DFT results

PdNi₂Cd (space group P4/mmm) by LDA (VWN) (remark: another spin order may be lower) -> magnetic moment 0.87 μB/formula unit
Mn₂Ga₂AlIn (space group Amm2) by HSE06 (remark: another spin order may be lower) -> total magnetic moment 7.06 μB per formula unit